Calculated properties

tetragonal B2CRh2Th (No. 139) by r²SCAN → unit cell volume 152.7 Å³, number of formula units Z 2
cubic barium zirconium titanium oxide Ba2ZrTiO6 (No. 225) by AM05 → unit cell volume 543.6 Å³, number of formula units Z 4